Computed values

With r²SCAN+rVV10, we obtain for Ba3TeSe2 (P-3m1, no. 164) (absolute temperature 300 K) a lattice thermal conductivity κL in the a direction of 5.2 W m⁻¹ K⁻¹, a κ_lat (b axis) of 5.2 W m⁻¹ K⁻¹ and a κL,c of 5.8 W m⁻¹ K⁻¹.